Computed values

BiSbSiO5 (space group P2_1, No. 4) by DFT (r2SCAN) -> total spin moment 0.00 μB/formula unit
BaEu2Zr2S7 (space group I4/mmm) by PBE+U (remark: another spin order may be lower) -> magnetic moment 14.00 μB per formula unit
Zr2Co3Ga (space group R-3m, No. 166) by DFT (r2SCAN) -> total magnetic moment 0.00 μB per formula unit
Cr2HfSi2 (space group Pbcm, No. 57) by DFT-PBE (remark: another spin order may be lower) -> net moment 0.93 μB/formula unit
Zr3CrAl3Ge2 (space group P-62m, No. 189) by DFT (r2SCAN) -> total magnetic moment per formula unit 0.00 μB
Co3Cu (space group Pmmm, No. 47) by PW91 (remark: another spin order may be lower) -> net moment 4.93 μB per formula unit
Re3FeCo4 (space group I4/mmm) by DFT (r2SCAN) (remark: doubtful) -> net magnetic moment per formula unit 0.00 μB
Hf2VAl3 (space group R-3m, No. 166) by DFT (r2SCAN) -> total spin moment per formula unit 0.00 μB
Pb4Bi3 (space group I-43d, No. 220) by r2SCAN+rVV10 -> magnetic moment 0.00 μB per formula unit
LaCuSb2 (space group I4/mmm, No. 139) by DFT (r2SCAN) -> net moment 0.00 μB per formula unit
tau-manganese aluminum by DFT (r2SCAN) -> net moment 0.00 μB per formula unit
diiron silicide (space group P-62m, No. 189) by DFT (r2SCAN) -> magnetic moment per formula unit 4.29 μB
MgCoSn (space group P4/nmm, No. 129) by DFT (LDA) -> net magnetic moment per formula unit 0.00 μB
Nb2VO5 (space group Cc, No. 9) by r2SCAN+U -> net magnetic moment per formula unit 0.00 μB
Cs2MoF5 (space group P4/mmm, No. 123) by WC (remark: not the ground state) -> net magnetic moment per formula unit 3.00 μB
TaMo3Tc4 (space group Im-3m, No. 229) by DFT-PBEsol -> net moment per formula unit 0.00 μB
TiH4As2O9 (space group I4, No. 79) by DFT (r2SCAN) -> total magnetic moment 0.00 μB per formula unit
CoFeCl4 (space group Imma, No. 74) by r2SCAN+rVV10 (remark: the magnetic order is undecided) -> total magnetic moment 7.00 μB per formula unit
WFeIr2 (space group I4/mmm, No. 139) by mBEEF -> net magnetic moment 2.66 μB per formula unit
Ca2SbCl (space group I4_1/amd, No. 141) by HSEsol -> total spin moment per formula unit 0.00 μB
EuRhGa (space group P4/nmm) by DFT (LDA) (remark: another spin order may be lower) -> magnetic moment 7.00 μB per formula unit
Li5MgB5 (space group P-6m2, No. 187) by DFT (r2SCAN) -> total magnetic moment 0.00 μB per formula unit
NaLaRuH6 (space group F-43m, No. 216) by DFT (r2SCAN) -> magnetic moment 0.00 μB per formula unit
Fe2Co (space group P-3m1, No. 164) by DFT (r2SCAN) -> total magnetic moment 7.3 μB per formula unit